Simulation summary

With r²SCAN, we obtain for monoclinic EuLiB3S6 (Cc) a net magnetic moment μ of 0.64 μB/atom.